Computed values

r2SCAN gives BaSrGa₂Ge₂ (P6₃/mmc, no. 194) an a-axis plasma energy of 3.1 eV and a plasma energy along the c axis of 3.4 eV.